Simulation summary

PET-OMat-S (machine-learned potential) predicts that tetragonal KCu4Bi3 in P4/mmm, no. 123 has a formation enthalpy of 0.1 eV atom⁻¹.
r²SCAN+rVV10 predicts that C3H6N10O2 in Pc has a formation enthalpy of 0.0 eV atom⁻¹.